1. EuCuScS3 (space group Cmcm): r²SCAN+rVV10 cell volume (24 atoms) 460.3 Å³
2. CdCo2F6 (space group P-31m): DFT-PBEsol cell volume 113.3 Å³, number of formula units Z 1
3. Na₂Ag₄PbBr₄Cl₄ (space group I4/mmm): r²SCAN+rVV10 cell volume 738.0 Å³, number of formula units Z 2
4. RuNi6Cu5 (space group Immm): DFT (r2SCAN) (remark: doubtful) cell volume 268.4 Å³, number of atoms in the cell 24, volume per atom 11.18 Å³
5. B-Ta2O5 (space group C2/c): MACE-MPA-0 (machine-learned potential) cell volume 346.3 Å³, number of atoms in the cell 28
6. Cd₂ScPd₃ (space group P4/mmm): PET-OMat-S (machine-learned potential) cell volume (Z = 1) 106.7 Å³, volume per atom 17.79 Å³
7. CaPaF₆ (space group P321): DFT (r2SCAN) cell volume 306.2 Å³, number of atoms in the cell 24
8. Nd₂Ni₂GeSi (space group P6̄m2): PET-OMat-S (machine-learned potential) cell volume 120.1 Å³, number of formula units Z 1
9. hexagonal Laves phase ScOs₂: revPBE+D3 cell volume 194.8 Å³, number of formula units Z 4, volume per atom 16.23 Å³
10. zirconium ditelluride (space group P3̄m1): r²SCAN+rVV10 cell volume (Z = 1) 93.08 Å³
11. WC (space group P4/nmm): PET-OMAD-S (machine-learned potential) cell volume (Z = 2) 41.06 Å³
12. SrYFe₂O₅ (space group P4/mmm): r²SCAN+rVV10 cell volume (9 atoms) 108.7 Å³
13. CaMgSnTe₃ (space group P3m1): r²SCAN+rVV10 cell volume (Z = 1) 181.0 Å³, volume per atom 30.16 Å³
14. Mg₅Cu₃ (space group Cmmm): hybrid DFT (HSE06) cell volume 276.4 Å³, number of formula units Z 2
15. K2SbF5 (space group Cmcm): DFT (r2SCAN) cell volume 541.1 Å³, number of formula units Z 4, volume per atom 16.91 Å³
16. HgPd₂Cu₃ (space group P3̄m1): DFT-PBEsol cell volume (Z = 1) 82.49 Å³, volume per atom 13.75 Å³
17. LaCo2As2 (space group I4/mmm): SevenNet-l3i5 (machine-learned potential) cell volume (Z = 2) 174.1 Å³, volume per atom 17.41 Å³
18. Cd2BeSe3 (space group I-4m2): PET-OMAD-S (machine-learned potential) cell volume 287.5 Å³, number of formula units Z 2
19. Ir₂HgAl₃ (space group P4/nmm): DFT (r2SCAN) cell volume 186.7 Å³, number of formula units Z 2
20. In2S3 (space group I41/amd): hybrid DFT (HSE06) cell volume 1921 Å³, number of atoms in the cell 80
21. RbNaF₂ (space group P4/mmm): DFT (LDA) cell volume (4 atoms) 69.27 Å³
22. AgSe (space group F4̄3m): DFT-PBE cell volume 212.3 Å³, number of atoms in the cell 8
23. SbBO₃ (space group Pc): hybrid DFT (HSE06) cell volume (Z = 4) 340.0 Å³
24. AgAuI₄ (space group P2₁/c): HSE06+D3 cell volume (12 atoms) 379.8 Å³
25. Cs2Sc2SO3 (space group R-3m): DFT-PBE cell volume (hexagonal axes) 662.0 Å³, number of atoms in the cell 24
26. CsNaLiYBi₂ (space group Pmmn): DFT (r2SCAN) cell volume 437.3 Å³, number of formula units Z 2
27. gadolinium chloride (space group Cmcm): DFT (r2SCAN) cell volume 405.9 Å³, number of formula units Z 4
28. TiCo2PtSi4 (space group Pm): PET-OMat-S (machine-learned potential) cell volume (Z = 1) 108.8 Å³
29. PuCuPO (space group P4/nmm): DFT (r2SCAN) cell volume 119.5 Å³, number of atoms in the cell 8, volume per atom 14.94 Å³
30. tungsten tetrachloride (space group C2/m): r²SCAN+U+rVV10 cell volume 492.2 Å³, number of atoms in the cell 20, volume per atom 24.61 Å³
31. GeScGaSe4 (space group I-4m2): PET-OMat-S (machine-learned potential) cell volume (Z = 2) 325.8 Å³
32. lithium platinate (space group C2/m): r²SCANh cell volume (Z = 4) 220.3 Å³, volume per atom 9.180 Å³